1. ScFe₂Si₂ [#57]: DFT (r2SCAN) effective mass of electrons 2.60 mₑ
2. CO2 [Pbcn]: HISS effective mass of electrons 0.72 mₑ
3. YSc2IO8 [Cmmm]: DFT (r2SCAN) effective mass of electrons 0.81 mₑ
4. Ca₄ZnFe₃Si₈O₂₄ [#3]: r2SCAN+U effective mass of electrons 0.53 mₑ
5. InMnGaCl₆ [#149]: MS2 (remark: doubtful) effective mass of electrons 0.92 mₑ
6. MgCd₄SeTe₄ [#44]: DFT (r2SCAN) effective mass of electrons 0.11 mₑ
7. NaGaS₂ [#164]: DFT (LDA) effective mass of electrons 0.44 mₑ
8. Sr₃FeTa₂O₉ [#12]: r2SCAN+U effective mass of electrons 0.84 mₑ
9. Sr₂ThLi₂S₅ [#12]: r2SCAN+D4 effective mass of electrons 0.61 mₑ
10. C6H4FNO2 [P-1], at 1.5 GPa: DFT (LDA) effective mass of electrons 2.07 mₑ
11. BaScCuTe₃ [#63]: DFT (r2SCAN) effective mass of electrons 0.58 mₑ
12. Fe₂TiCl₈ [#12]: r2SCAN+U+rVV10 effective mass of electrons 8.80 mₑ
13. Cd2HgBe2Se5 [R3m]: vdW-DF-cx effective mass of electrons 0.08 mₑ
14. CsCo(SeO₄)₂ [#2]: r2SCAN+U effective mass of electrons 6.20 mₑ
15. LaY₂LuO₆ [#156]: DFT (PBEsol) (remark: doubtful) effective mass of electrons 1.56 mₑ
16. CuSe₂Cl [#14], ultrathin sheet, 2-layer slab: HSE06+D3(BJ) effective mass of electrons 1.33 mₑ